DFT results

| formula | symmetry | functional | remark | result |
|---|---|---|---|---|
| CaCe2S2F4 | I4/mmm | r²SCAN | - | unit cell volume 302.9 Å³; number of atoms in the cell 18; volume per atom 16.83 Å³ |
| tetragonal BeAl2Te4 | I-4 | r²SCAN | - | unit cell volume 408.9 Å³; number of atoms in the cell 14 |
| Sr2Pb | Pnma | r²SCAN | - | unit cell volume (12 atoms) 469.6 Å³; volume per atom 39.13 Å³ |
| CuAu-type NaBi | - | PBEsol | - | unit cell volume 55.42 Å³; number of atoms in the cell 2 |
| tetragonal ordered Mg2InSb0.5As0.5 | P4/mmm | PBEsol | - | unit cell volume (8 atoms) 175.2 Å³; volume per atom 21.90 Å³ |
| WMoTe2Se2 | P3m1 | r2SCAN+rVV10 | - | unit cell volume (12 atoms) 276.2 Å³ |
| orthorhombic Mo4TcP5 | Amm2 | r²SCAN | - | unit cell volume 286.2 Å³; number of atoms in the cell 20 |
| CuIn | P4/mmm | r²SCAN | - | unit cell volume (2 atoms) 33.98 Å³; volume per atom 16.99 Å³ |
| cubic V7Pd | Im-3m | r²SCAN | - | unit cell volume (Z = 2) 213.4 Å³ |
| monoclinic Sc2(SO4)2(SeO4) | Pc | r2SCAN+rVV10 | - | unit cell volume (68 atoms) 936.4 Å³ |
| monoclinic ordered RbAu3Se1.5S0.5 | Cm | PET-MAD-S 1.6 (machine-learned potential) | - | unit cell volume (24 atoms) 695.0 Å³; volume per atom 28.96 Å³ |
| monoclinic Ga2Al4P5As | Cm | PBEsol | - | unit cell volume 497.8 Å³; number of atoms in the cell 24 |
| Li2FeO3 | Fdd2 | r2SCAN+U | - | unit cell volume 817.9 Å³; number of formula units Z 16; volume per atom 8.520 Å³ |
| Cs3RbSe2 | P-4m2 | B3PW91 | - | unit cell volume 297.7 Å³; number of atoms in the cell 6 |
| trigonal BaGaGeH | P3m1 | MACE-MPA-0 (machine-learned potential) | - | unit cell volume 86.55 Å³; number of atoms in the cell 4 |
| BaTiP2 | C2/m | optB88-vdW | - | unit cell volume (8 atoms) 184.2 Å³ |
| cubic perovskite PbMoO3 | Pm-3m | r²SCAN | - | unit cell volume (Z = 1) 64.50 Å³ |
| hexagonal Ba3MgPt2O9 | P63/mmc | r²SCAN | - | unit cell volume 415.5 Å³; number of formula units Z 2; volume per atom 13.85 Å³ |
| trigonal In2YAlN4 | P3m1 | PBE | - | unit cell volume (8 atoms) 121.8 Å³ |
| rock-salt calcium telluride | Fm-3m | r2SCAN0 | - | unit cell volume 259.8 Å³; number of atoms in the cell 8 |
| Zr2CN | P4/mmm | PBE | - | unit cell volume (4 atoms) 50.16 Å³ |
| LiRu6P4 | P-6m2 | SevenNet-0 (machine-learned potential) | doubtful: it relaxed to a cell whose proportions differ from the given one's by over 8% | unit cell volume (11 atoms) 153.0 Å³; volume per atom 13.91 Å³ |
| Ag2ZnSe4 | I41/a | r²SCAN | - | unit cell volume 612.9 Å³; number of atoms in the cell 28; volume per atom 21.89 Å³ |
| tetragonal CaPdAu6 | I4/mmm | HSE06 | - | unit cell volume 289.6 Å³; number of formula units Z 2; volume per atom 18.10 Å³ |
| orthorhombic Al7GaP2As6 | Pmm2 | GFN1-xTB (tight binding) | - | unit cell volume 348.5 Å³; number of formula units Z 1 |
| Be3N2 | Ia-3 | r2SCAN+rVV10 | - | unit cell volume (Z = 16) 532.8 Å³; volume per atom 6.660 Å³ |
| cubic antiperovskite Ca3NP | - | MACE-MPA-0 (machine-learned potential) | - | unit cell volume 106.5 Å³; number of atoms in the cell 5 |
| Si3Te4 | R-3m | vdW-DF3-opt1 | - | unit cell volume (hexagonal axes, Z = 3) 535.2 Å³ |
| monoclinic TaPt2S4 | C2/m | r2SCAN+rVV10 | - | unit cell volume (42 atoms) 890.0 Å³; volume per atom 21.19 Å³ |
| cubic titanium monoselenide | Pm-3m | PBE | - | unit cell volume 33.41 Å³; number of formula units Z 1 |
| ilmenite CdSnO3 | R-3 | MACE-MPA-0+D3(BJ) (machine-learned potential) | - | unit cell volume (hexagonal axes, Z = 6) 397.1 Å³ |
| monoclinic RbCu2AuS2 | C2/m | r2SCAN+rVV10 | - | unit cell volume 293.5 Å³; number of atoms in the cell 12 |